DFT results

Task: estimate the r2SCAN+U result for RhWO₄ (#65).
Answer: volume of the conventional unit cell (Z = 2) 131.4 Å³

Q: What does r²SCAN give for Sm₄Ge₃S₁₂ (#161)?
A: The unit-cell volume (hexagonal axes) is 2550 Å³, the number of atoms in the cell is 114 and the volume per atom is 22.37 Å³.

Task: estimate the GGA-PBEsol result for MoWGe₂ (#4).
Answer: conventional cell volume (8 atoms) 121.3 Å³

Q: What does HSE06+D3 give for SiTeS (#14)?
A: The unit-cell volume (12 atoms) is 324.7 Å³.